Calculations on NiTiTeO6 [P-31c, trigonal] (at 600 K) with r²SCAN+U yield a cutoff frequency for 50% of the phonon heat transport of 72 cm-1 and a cutoff frequency for 90% of the phonon heat transport of 254 cm-1.

Calculations on Tm(NO3)3 [P21/c, monoclinic] with r²SCAN+rVV10 yield a mdh* of 8.4 m₀, an effective density of states at the valence band edge at 300 K of 6.1e+20 cm^-3 and an energy spacing of the two uppermost valence bands of 0.00 eV.

Calculations on Gd6TeO12 [R-3, rhombohedral] with r2SCAN meta-GGA yield an energy above the hull (EAH) of 0.0 meV/atom, a cohesive energy per atom of 6.47 eV per atom, a ρ of 7.78 g/cm3 and a formation energy E_f calculated with spin–orbit coupling (SOC) of -3.285 eV per atom.

With DFT (PBEsol), we obtain for Ca2N2S [C2/c] (+1.6% uniaxial strain along [010]) a softest optical mode frequency at q = 0 (negative if unstable) of 92.14 cm-1.

With r²SCAN with HSE06 band edges, we obtain for a N-for-S substitution (N_S) in CuScS2 [P3m1, trigonal] (site 1a at 0 0 0.62) an ε(−/0) − Ev of 0.03 eV and an Ec − ε(−/0) of 1.86 eV.

Calculations on Zr3Mn8In [P3m1, trigonal] with r2SCAN meta-GGA yield a cell volume per atom of 16.5 Å³ per atom.

Calculations on HfTi2Te6 [P-31m, trigonal] (-2.4% biaxial strain in the (0001) plane) with r²SCAN+D3(BJ) (remark: doubtful: the average over energy may be far from the value at the Fermi level itself, and can even change the other way) yield a density of electronic states g(E) within roughly 0.2 eV on either side of the Fermi level of 0.401 states/eV per atom.

Calculations on Ca2Pd3Ga4Al [P-4m2, tetragonal] with r2SCAN meta-GGA yield an unscreened Drude ħω_p of 5.27 eV, a lowest bare plasma energy over all polarisations of 3.34 eV, an energy of the lowest plasmon mode of 13.24 eV, a plasmonic quality factor −ε1/ε2 at 633 nm of 1.5, an opaque-surface solar absorptance α_sol of 27 % and a visible light transmission (VLT) through a 10 nm film of 44 %.

With r2SCAN meta-GGA, we obtain for cubic BaSi2 a mean phonon frequency ⟨ω⟩ for Ba atoms of 84 cm-1 and a mean phonon frequency ⟨ω⟩ for Si atoms of 246 cm-1.

With r2SCAN meta-GGA, we obtain for Zr3Cu2Ga4 [C2/m, monoclinic] a cell volume per atom of 16.8 Å³ per atom.

Calculations on Co2CrTi3(PO4)6 [R3] with r²SCAN+U yield a volume dependence of the magnetic moment, ∂ln m/∂ln V of 0.03 and a bulk modulus −V(∂P/∂V) of 143 GPa.

Calculations on antisite Mg on the Ge sublattice (Mg_Ge) in Mg2GeO4 [Imma, orthorhombic] with r²SCAN with HSE06 band edges yield a zero-phonon energy for electron capture at a centre of charge -1 of 2.36 eV, a Franck–Condon relaxation energy on electron trapping by the -1 charge state of 1.22 eV, a mean phonon energy of the q → q − 1 electron-capture transition with q = -1 of 63 meV, a lower bound on the Huang–Rhys factor S for electron capture in charge state -1 of 19.3, a classical energy barrier to non-radiative electron capture by the defect in charge state -1 of 0.26 eV and a luminescence band maximum for radiative capture of an electron by the defect with charge -1 of 1.13 eV.